Crystal, Symmetry, Method, Remark, Result
B2 NiMn, Pm-3m, PBEsol, -, unit cell volume (2 atoms) 23.62 Å³
corundum-type In2O3, R-3c, HSE06, -, cell volume (hexagonal axes) 380.4 Å³; number of atoms in the cell 30
Gd2RuGa4Sn2, I4/mmm, r²SCAN, -, cell volume V 389.0 Å³; number of formula units Z 2
ZrSnTe4, P-3m1, PBE+D3(BJ), -, unit cell volume (Z = 1) 179.3 Å³
K2TlLi3I3Br3, Cm, PET-MAD-S 1.6 (machine-learned potential), -, volume of the conventional unit cell 747.5 Å³; number of atoms in the cell 24; volume per atom 31.15 Å³
La2PtGe6, Cmmm, r²SCAN, -, volume of the unit cell 405.9 Å³; number of formula units Z 2
Ga11O15N, P1, HSE06, -, cell volume (27 atoms) 279.4 Å³
TiTa3N6, C2/m, r²SCAN, -, volume of the unit cell 472.8 Å³; number of atoms in the cell 40
Hg2NbOF5, P1, r2SCAN+D4, -, unit cell volume 152.2 Å³; number of formula units Z 1; volume per atom 16.91 Å³
Mn3Si, Pm-3n, r²SCAN, doubtful, conventional cell volume (Z = 2) 90.68 Å³
SiC, P-6m2, PET-OMat-S (machine-learned potential), -, unit cell volume 18.30 Å³; number of atoms in the cell 2
ScSF, Pmmn, SevenNet-l3i5+D3(BJ) (machine-learned potential), -, volume of the conventional unit cell (6 atoms) 106.4 Å³; volume per atom 17.74 Å³